DFT results

Compound & Space group & Method & a-axis lattice constant [Å] & Cell length b [Å] & Unit-cell edge length c [Å] & ρ$_{calc}$ [g/cm3] & ⟨d$_{NN}$⟩ [Å] & Average bond length from Cl to its 2 closest atoms [Å] \\
\hline
Li$_{2}$RbBrCl$_{2}$ & Immm, #71 & HSE & 4.237 & 5.403 & 13.02 & 2.787 & 2.614 & 2.416 \\